Computed values

Sc$_3$Ni$_2$In [P4/mmm] by r²SCAN -> absorption of a small sphere in water (400 to 700 nm) 15 μm²/μm³, absorption of a small sphere in water (700 to 1350 nm) 9.9 μm²/μm³
LaCuSiN [P4/nmm] by r²SCAN -> absorption of a small sphere in water (400 to 700 nm) 17 μm²/μm³, absorption of a small sphere in water (700 to 1350 nm) 11 μm²/μm³
Ba2Pt3AgIn4 [P-4m2] by r²SCAN -> absorption of a small sphere in water (400 to 700 nm) 27 μm²/μm³, absorption of a small sphere in water (700 to 1350 nm) 5.6 μm²/μm³
Y2Au2Pb [P42/mnm] by r²SCAN -> absorption of a small sphere in water (400 to 700 nm) 18 μm²/μm³, absorption of a small sphere in water (700 to 1350 nm) 3.6 μm²/μm³
AgAu14Al [P4/mmm] by r²SCAN -> absorption of a small sphere in water (400 to 700 nm) 30 μm²/μm³, absorption of a small sphere in water (700 to 1350 nm) 1.3 μm²/μm³
Ba$_2$Pt$_6$GaGe [R$\bar{3}$m] by r²SCAN -> absorption of a small sphere in water (400 to 700 nm) 16 μm²/μm³, absorption of a small sphere in water (700 to 1350 nm) 5.7 μm²/μm³
Mg$_3$Pd$_7$P$_2$ [Cmmm] by r²SCAN -> absorption of a small sphere in water (400 to 700 nm) 19 μm²/μm³, absorption of a small sphere in water (700 to 1350 nm) 4.4 μm²/μm³
Zr$_3$Pt$_2$CuAl$_3$ [P$\bar{6}$2m] by r²SCAN -> absorption of a small sphere in water (400 to 700 nm) 15 μm²/μm³, absorption of a small sphere in water (700 to 1350 nm) 3.7 μm²/μm³